Crystal  Space group  System  Method  Remark  Result
In₂KClBr₂  I4/mmm  -  HSE06  without LO-TO splitting  maximum zone-center phonon frequency (no LO-TO splitting) 130 1/cm
Y₂Au₃Ga₅ intermetallic  Cmc2₁  -  r2SCAN  -  bulk resistivity times mean free path along the axis where the product is largest 63.9 ×10⁻¹⁶ Ω m²
La₂BC₂  I4/mmm  -  r2SCAN  -  minimum boron–carbon bond distance d_min 1.48 angstrom; minimum lanthanum–carbon bond distance d_min 2.50 angstrom
CaCu5-type Fe₅Y  -  -  r2SCAN  -  interband part of Im ε(ω) at a photon energy of 3 eV 15; interband part of Im ε(ω) at a photon energy of 5 eV 6.6
P-421c Pd4Se(110) on P-4m2 Si3Ge(112) [diamond structure (110)]  -  -  r2SCAN+rVV10  -  shortest film–substrate distance 2.27 angstrom; potential step due to the interface dipole -0.11 eV
Ta7Ir  Pm-3  neutral Ta vacancy (12-fold site), 32-atom cell  PBEsol  -  density of states within about 0.4 eV of the Fermi energy 0.855 states/eV per atom
barium yttrium aluminum oxide Ba₂YAlO₅  Imma  on the lattice of Ba2InAlO5  r2SCAN  -  lowest optical phonon frequency at Γ (imaginary shown as negative) -65.18 1/cm
VFeP  Pnma  -  PBEsol+DMFT at 600 K with a fixed double counting, paramagnetic  -  gap in the paramagnetic DMFT spectral function 0.0 eV; mass enhancement m*/m from DFT+DMFT 1.37; Sommerfeld constant per formula unit calculated within DMFT 3.9 mJ/(mol K²); instantaneous local moment from dynamical mean-field theory 1.875 μ_B; long-time μ_loc (DMFT) 0.28 μ_B
AgCsGeF₆  P312  -  r2SCAN  -  theoretical smallest direct band-gap energy E_g,dir 3.58 eV
Ca₃SeO₆  R3̄  -  r2SCAN  -  K_0 117 GPa
Au₄TeSe₅  I4/m  -  SevenNet-l3i5 (machine-learned potential)  -  volume 23.1 A^3/atom
SrCaGe  Pnma  -  r2SCAN with spin–orbit coupling  -  magnitude of the valence-band spin splitting 0.00 meV; spin-splitting coefficient α_VB 0.00 eV Å; conduction-band spin splitting Δ_c 0.00 meV; SOC-induced spin-splitting parameter α (conduction band) 0.00 eV Å
AuAl  Pnma  -  r2SCAN  -  DOS at the Fermi level (SOC included) 0.24 per eV per atom
GaTe  R-3m  electrons  HSE06 with spin–orbit coupling  -  maximum S²σ/τ at 300 K 7.1 ×10¹⁰ W/(m K² s); maximum S²σ/τ at 600 K 19 ×10¹⁰ W/(m K² s); maximum S²σ/τ at 900 K 35 ×10¹⁰ W/(m K² s)
ScAl3N4  Amm2  -  r2SCAN  -  calculated density 3.31 g/cm3; formation energy with respect to competing phases 201 meV/atom; cohesive energy E_c 5.82 eV atom⁻¹
α-PbO  P4/nmm  O vacancy  HSE06  further charges may be stable  transition level ε(2+/0) measured from the VBM 1.47 eV; transition level ε(2+/0) measured down from the CBM 0.49 eV